compound & symmetry & method & result \\
\hline
GaTa₄C₂P & P6̄m2 & LAK & cell volume V 113.9 Å³; number of atoms in the cell 8 \\
Al₂Co₃Fe₃V₄ & I4/mmm & DFT (PBEsol) & conventional cell volume (Z = 2) 274.5 Å³; volume per atom 11.44 Å³ \\
Ca2CuTaO6 & P21/c & r2SCAN meta-GGA & unit cell volume 228.6 Å³; number of formula units Z 2; volume per atom 11.43 Å³ \\
Bi₄Ra₃Li₄ & Immm & r2SCAN+rVV10 & unit cell volume (22 atoms) 704.7 Å³ \\
Pd4AuBi2 & C2/m & r2SCAN+rVV10 & cell volume 518.8 Å³; number of atoms in the cell 28 \\
AlNi & C2/m & DFT (PBE) & volume of the unit cell 98.80 Å³; number of atoms in the cell 8 \\
PtCu & Pm-3m & DFT (PBE) & unit-cell volume 27.79 Å³; number of atoms in the cell 2 \\
W₂Si₃Ge & Amm2 & DFT (PBEsol) & unit cell volume 165.5 Å³; number of formula units Z 2 \\
CaBe2Ge2-type Ni₂LaAs₂ & - & r2SCAN meta-GGA & unit cell volume (10 atoms) 170.3 Å³ \\
Pd3S & Cmcm & r2SCAN meta-GGA & unit cell volume 252.5 Å³; number of atoms in the cell 16; volume per atom 15.78 Å³ \\
ordered ScTiP₀.₅Sb₀.₅ & I4mm & r2SCAN meta-GGA & conventional cell volume (12 atoms) 225.9 Å³; volume per atom 18.83 Å³ \\
Mo₂OHCl₅ & Pm & r2SCAN+rVV10 & unit cell volume 188.3 Å³; number of atoms in the cell 9; volume per atom 20.92 Å³ \\
BiGaBa & P3m1 & r2SCAN meta-GGA & volume of the unit cell (Z = 1) 102.1 Å³; volume per atom 34.05 Å³ \\
HgCu₂SiSeS₃ & Pmn2₁ & r2SCAN+rVV10 & unit cell volume (Z = 2) 315.4 Å³; volume per atom 19.71 Å³ \\
alpha-Ta2C & P-3m1 & DFT-LDA & unit cell volume 40.08 Å³; number of formula units Z 1 \\
Al₅NbW₂ & I4/mmm & optB88-vdW & unit cell volume 256.1 Å³; number of formula units Z 2 \\
HfGeO₄ & P4̄m2 & AM05 & unit cell volume (6 atoms) 63.25 Å³; volume per atom 10.54 Å³ \\
FeTi₅ & P4/mmm & MACE-MPA-0 (machine-learned potential) & unit cell volume (Z = 1) 94.51 Å³; volume per atom 15.75 Å³ \\
Al₂InN₃ & Cmc2₁ & PET-OMat-S (machine-learned potential) & volume of the unit cell (Z = 4) 291.6 Å³; volume per atom 12.15 Å³ \\
SrPbGe2O6 & Fm-3m & MACE-MPA-0 (machine-learned potential) & unit cell volume (Z = 4) 470.9 Å³ \\
NaLaSrSTe₂ & Cmcm & r2SCAN meta-GGA & cell volume V (Z = 4) 749.1 Å³ \\
Sr2NCl & R-3m & CHGNet 0.3.0+D3(BJ) (machine-learned potential) & unit cell volume (hexagonal axes) 270.6 Å³; number of atoms in the cell 12 \\
Ni3Pd & Fm-3m & MEAM (force field) & conventional cell volume (Z = 4) 193.0 Å³ \\
ZnNa₆S₄ & P6₃mc & PET-OMAD-S (machine-learned potential) & volume of the conventional unit cell (22 atoms) 467.5 Å³; volume per atom 21.25 Å³ \\